Formula  Method  Superconducting temperature by isotropic Eliashberg theory [K]  experiment
C15 RbBi2  isotropic Eliashberg theory in PBEsol  3.4  superconducting temperature = 4.25 K